Calculated properties

tetragonal Pb16PdZr4Ti11O48 (space group I4mm) by r2SCANh => cell volume V (Z = 2) 2104 Å³
tetragonal LiTl2SbSe4 (space group I-4) by r2SCAN+rVV10 => volume of the unit cell (16 atoms) 468.6 Å³
monoclinic C9H8N2 (space group Pc) by r2SCAN+rVV10 => unit cell volume 758.5 Å³, number of formula units Z 4
monoclinic NaLi4AuO4 (space group C2/m) by r2SCAN => volume of the conventional unit cell 202.8 Å³, number of atoms in the cell 20
tetragonal BaTeS2 (space group P4mm) by PET-OMAD-S (machine-learned potential) => cell volume V (4 atoms) 109.5 Å³
LaRu2GeP (space group I4mm) by r2SCAN => unit cell volume 179.3 Å³, number of atoms in the cell 10
MgZrN2 (space group R-3m) by r2SCAN => unit cell volume (hexagonal axes, 12 atoms) 137.5 Å³
tetragonal MnCoFe5Ni (space group P4/mmm) by PBEsol => cell volume 87.13 Å³, number of formula units Z 1
rhombohedral FrRb2Ag3Bi2 (space group R-3m) by r2SCAN => unit cell volume (hexagonal axes, 24 atoms) 877.9 Å³
orthorhombic Ag3AsSe4 (space group Pmn21) by r2SCAN+rVV10 => conventional cell volume (Z = 2) 394.2 Å³
cubic Cs4ClBr3 (space group Pm-3m) by optB88-vdW => unit cell volume (8 atoms) 366.4 Å³
orthorhombic PtTi2 (space group Immm) by PET-MAD-S 1.6 (machine-learned potential) => cell volume 99.54 Å³, number of atoms in the cell 6
rhombohedral Cd2TiSnO6 (space group R3) by MACE-MPA-0 (machine-learned potential) => conventional cell volume (hexagonal axes, 30 atoms) 387.3 Å³
orthorhombic Na2CrO4 (space group Cmcm) by PET-OMat-S (machine-learned potential) => volume of the unit cell (28 atoms) 400.8 Å³
Fe4Ir4Mn4AlGa3 (space group P-43m) by r2SCAN => cell volume V 216.2 Å³, number of atoms in the cell 16, volume per atom 13.51 Å³
KCo2F6 (space group P312) by r2SCAN+U => unit-cell volume 138.0 Å³, number of atoms in the cell 9
triclinic AgNi(HF2)F4 (space group P-1) by r2SCAN+U => unit cell volume (9 atoms) 110.4 Å³
tetragonal AgHgCdSiS4 (space group I-4) by r2SCAN => unit cell volume (Z = 2) 383.6 Å³
orthorhombic Cu2GaBSe2S2 (space group Ama2) by PBEsol => volume of the conventional unit cell 560.4 Å³, number of formula units Z 4, volume per atom 17.51 Å³
Hf3ZrC2 (space group R-3m) by r2SCAN => unit-cell volume (hexagonal axes) 595.8 Å³, number of atoms in the cell 36, volume per atom 16.55 Å³
tetragonal Pd5Ni2Sb (space group I4/mmm) by PET-OMat-S (machine-learned potential) => volume of the conventional unit cell 237.4 Å³, number of formula units Z 2, volume per atom 14.84 Å³
monoclinic Rh4As4Se3S (space group Cm) by r2SCAN => unit-cell volume 430.3 Å³, number of formula units Z 2
orthorhombic TlPdSb2O8 (space group Immm) by HSE06 => conventional cell volume (24 atoms) 298.6 Å³
monoclinic TlNiTi3O8 (space group Cm) by PBE+U => unit-cell volume (Z = 2) 306.3 Å³, volume per atom 11.78 Å³